Calculated properties

cubic perovskite TaKO3 was studied in rev-vdW-DF2, where its unit cell volume equals 64.20 Å³ and its number of formula units Z equals 1.
ReSrTeO6 (P312) was studied in HSE06, where its unit cell volume (9 atoms) equals 132.7 Å³ and its volume per atom equals 14.74 Å³.
Within PET-OMat-S (machine-learned potential), NiTi3Si4 (Pm) is found to have a unit cell volume (8 atoms) of 113.8 Å³.
half-Heusler IrZrAs (F-43m) was studied in r²SCAN, where its conventional cell volume (12 atoms) equals 229.9 Å³.
Al4AsP3 (P-43m) was studied in GFN1-xTB (tight binding), where its unit-cell volume (8 atoms) equals 171.4 Å³.
Cu2P7 (C2/m) was studied in r²SCAN, where its unit cell volume (Z = 8) equals 1279 Å³.
Mn7SiO12 (I4_1/acd) was studied in r²SCAN+D3 (remark: D3 may have made this false), where its cell volume V equals 1675 Å³ and its number of formula units Z equals 8.
hcp Nb (P6_3/mmc) was studied in PBE, where its volume of the unit cell (2 atoms) equals 37.35 Å³ and its volume per atom equals 18.68 Å³.
Within PET-OMat-S (machine-learned potential), In2Au4MgCa (R-3m) is found to have a volume of the conventional unit cell (hexagonal axes) of 498.9 Å³ and a number of formula units Z of 3.
Cs3SbO4 (Imm2) was studied in LAK, where its unit cell volume equals 423.6 Å³, its number of formula units Z equals 2 and its volume per atom equals 26.47 Å³.
Within r²SCAN, TaCrN2 (P6_3/mmc) is found to have a conventional cell volume (8 atoms) of 78.40 Å³.
Within r²SCAN, SiO2 (I-42d) is found to have a unit-cell volume of 178.3 Å³ and a number of atoms in the cell of 12.
Within PBE, NbSTe (F-43m) is found to have a unit cell volume of 1214 Å³ and a number of atoms in the cell of 48.
Within PET-OMat-S (machine-learned potential), AgAu4 (C2/m) is found to have a cell volume V (10 atoms) of 179.1 Å³.
Within PBE, LiPtIn2 (Fm-3m) is found to have a unit-cell volume of 288.7 Å³ and a number of atoms in the cell of 16.
Rb2TeBr4I2 (I4/m) was studied in PET-OMat-S (machine-learned potential), where its unit cell volume equals 757.1 Å³, its number of formula units Z equals 2 and its volume per atom equals 42.06 Å³.
Within r²SCAN, Li3NiGa2 (P-3m1) is found to have a cell volume V (Z = 1) of 79.62 Å³.
Within Stillinger-Weber (force field), Zn4S3Se (P3m1) is found to have a cell volume V of 164.8 Å³, a number of atoms in the cell of 8 and a volume per atom of 20.60 Å³.
Within r²SCAN+rVV10, KIn5Te6 (P-3m1) is found to have a cell volume V of 370.2 Å³ and a number of atoms in the cell of 12.
Within r²SCAN, LiSCN (Pmn2_1) is found to have a unit cell volume of 121.8 Å³ and a number of formula units Z of 2.
Ir2NbTiY (I-4m2) was studied in r²SCAN+D3(BJ)-ATM, where its conventional cell volume (Z = 2) equals 196.8 Å³ and its volume per atom equals 19.68 Å³.
Within LDA+SOC, In4Sb3Bi (P-43m) is found to have a cell volume of 275.0 Å³ and a number of atoms in the cell of 8.
ZnLu2S4 (Fd-3m) was studied in PBEsol, where its conventional cell volume (Z = 8) equals 1222 Å³.
Within r²SCAN, WMnLi2O6 (R-3) is found to have a unit cell volume (hexagonal axes, Z = 3) of 284.1 Å³ and a volume per atom of 9.470 Å³.
HgHf2S (R-3m) was studied in r²SCAN, where its unit cell volume (hexagonal axes, Z = 6) equals 466.3 Å³ and its volume per atom equals 19.43 Å³.
Fe4Ca4P4CN3 (I4mm) was studied in PBEsol, where its volume of the conventional unit cell (32 atoms) equals 425.8 Å³.
Within rev-vdW-DF2, LaPTe4 (P-1) is found to have a unit cell volume of 394.4 Å³ and a number of atoms in the cell of 12.
Within r²SCAN, HgAuCsSe2 (Cmme) is found to have a cell volume V (20 atoms) of 644.0 Å³.
Cd6Se5S (P31m) was studied in PET-OMat-S+D3(BJ) (machine-learned potential), where its volume of the unit cell (12 atoms) equals 337.2 Å³ and its volume per atom equals 28.10 Å³.
Within r²SCAN, Ga3N2 (Imm2) is found to have a volume of the unit cell (10 atoms) of 127.4 Å³.
hexagonal YSi2 was studied in LDA, where its unit cell volume (Z = 1) equals 54.42 Å³ and its volume per atom equals 18.14 Å³.
ZnP2 (P63/mmc) was studied in MACE-MPA-0 (machine-learned potential), where its cell volume V (Z = 2) equals 98.68 Å³.